Simulation summary

PuCaTe2 [P-3m1] | r2SCAN+rVV10 | unit-cell volume (12 atoms): 380.3 Å³ | volume per atom: 31.69 Å³
Co2Pd [C2/c] | DFT-PBEsol | unit-cell volume (Z = 4): 143.2 Å³ | volume per atom: 11.93 Å³
VW4 [R-3m] | PET-OMAD-S (machine-learned potential) | unit-cell volume (hexagonal axes, 15 atoms): 227.8 Å³
PbThRbCsS4 [P2/m] | r2SCAN+SOC | unit-cell volume (Z = 1): 250.3 Å³
Ni2AuSi [Fm-3m] | DFT-PBEsol | unit-cell volume: 198.4 Å³ | number of formula units Z: 4 | volume per atom: 12.40 Å³
AlInZnTe4 [I-4] | r2SCAN+rVV10 | unit-cell volume: 449.0 Å³ | number of atoms in the cell: 14
BiCaLiCl6 [P-31c] | r2SCAN+rVV10 | unit-cell volume (18 atoms): 463.3 Å³
CdHgSe2 [P4/mmm] | PBEsol+D3(BJ) | unit-cell volume: 87.36 Å³ | number of formula units Z: 1 | volume per atom: 21.84 Å³
MgCd2S3 [Imm2] | DFT-r2SCAN | unit-cell volume: 293.0 Å³ | number of formula units Z: 2 | volume per atom: 24.42 Å³
Pd2NiSb4 [Cm] | WC | unit-cell volume (14 atoms): 290.1 Å³ | volume per atom: 20.72 Å³
hafnium tin carbide MAX phase [P6_3/mmc] | r2SCAN+rVV10 | unit-cell volume (8 atoms): 137.2 Å³
GaInSb2 [P3m1] | DFT-PBE | unit-cell volume: 133.0 Å³ | number of formula units Z: 1